DFT results

Within r2SCAN, Zr₂GeTe (P6₃/mmc) is found to have a formation energy of -1.01 eV per atom.